First-principles data

Formula, Space group, Functional, Remark, Result
Ra6PuO8, Fm-3m, r²SCAN+U, -, energy above hull (E_hull) 35 meV per atom; ρ_calc 8.15 g/cc
intermetallic CuAg3Zn4, P4/mmm, r2SCAN, -, volume 15 Å3/atom
LaMgRhSn2, P4/nmm, r2SCAN, -, ε1 at 633 nm -0.81; Im(ε) at 633 nm 20
Cd2Zn4SeS5, P1, HSE06, -, computed minimum direct band gap 2.646 eV
Hg4Te2SeS, I-42m, r²SCAN + spin-orbit coupling, "The undoped crystal's own electrons and holes change the coefficient by 10 μV/K or more up to 10¹⁹ per cm³ at 300 K, up to 10²⁰ at 600 K and up to 10²⁰ at 900 K, and the second set's often at heavier doping and lower temperature too. Those values, of which some even have their sign reversed, hang on the gap, and on giving electrons and holes the same relaxation time. r2SCAN usually makes a gap too narrow. HSE06 gives these bands no gap", "S (undoped, τ ∝ 1/DOS, 300 K) -128 uV/K; S (undoped, τ ∝ 1/DOS, 600 K) -108 uV/K; S (undoped, τ ∝ 1/DOS, 900 K) -93 uV/K"
Na2ZrGeS5, Cmc21, r2SCAN, -, me* 0.43 m0
CaSiP2, P41212, r2SCAN, without LO-TO splitting, highest Γ-point phonon frequency 519 cm-1
NpB12 (neptunium boride), Fm-3m, r2SCAN, -, net magnetic moment μ 0.3 Bohr magnetons per atom